Computed values

Compound	Symmetry	Theory	Result
Cs$_{2}$PtAs$_{2}$S$_{6}$	P$\bar{3}$	r2SCAN+rVV10	As–S nearest-neighbor distance 2.27 angstrom; Pt–S nearest-neighbor distance 2.40 angstrom; Cs–S nearest-neighbor distance 3.49 angstrom
Sr2RhIr3Ge4	P-4m2	r²SCAN	Ir–Ge nearest-neighbor distance 2.50 angstrom; Rh–Ge nearest-neighbor distance 2.50 angstrom; Sr–Ir nearest-neighbor distance 3.29 angstrom
Cs$_{2}$KTl$_{2}$Br$_{7}$	I4/mmm	r2SCAN+rVV10	Tl–Br nearest-neighbor distance 2.84 angstrom; Cs–Br nearest-neighbor distance 3.55 angstrom; K–Br nearest-neighbor distance 3.95 angstrom
ordered Sr$_{0.25}$Ca$_{0.75}$	Imm2	r²SCAN	shortest Ca–Ca distance 3.99 angstrom; Sr–Ca nearest-neighbor distance 4.02 angstrom
CsRb$_{2}$Br$_{3}$	P$\bar{3}$m1	r2SCAN+rVV10	Rb–Br nearest-neighbor distance 3.43 angstrom; Cs–Br nearest-neighbor distance 3.59 angstrom
K$_{2}$Fe$_{2}$Cl$_{7}$	C2/m	r2SCAN+U+rVV10	Fe–Cl nearest-neighbor distance 2.23 angstrom; K–Cl nearest-neighbor distance 3.08 angstrom
Fe8Ge2B3	Pmmn	r²SCAN	shortest B–B distance 1.78 angstrom; Fe–B nearest-neighbor distance 2.09 angstrom; Fe–Ge nearest-neighbor distance 2.45 angstrom
C12H12CoS	C2	r2SCAN+rVV10	C–H nearest-neighbor distance 1.08 angstrom; shortest C–C distance 1.39 angstrom; C–S nearest-neighbor distance 1.78 angstrom; Co–C nearest-neighbor distance 2.02 angstrom
Rb2Na2SiO4	Pbca	r²SCAN	Si–O nearest-neighbor distance 1.65 angstrom; Na–O nearest-neighbor distance 2.30 angstrom; Rb–O nearest-neighbor distance 2.76 angstrom
K$_{2}$TeI$_{6}$	P2$_{1}$/c	r2SCAN+rVV10	Te–I nearest-neighbor distance 2.95 angstrom; K–I nearest-neighbor distance 3.52 angstrom
LaSnB$_{12}$	Fm$\bar{3}$m	r²SCAN	shortest B–B distance 1.68 angstrom; La–B nearest-neighbor distance 3.07 angstrom; Sn–B nearest-neighbor distance 3.07 angstrom
Sc$_{3}$AlGe$_{2}$	Immm	r²SCAN	Al–Ge nearest-neighbor distance 2.76 angstrom; Sc–Ge nearest-neighbor distance 2.76 angstrom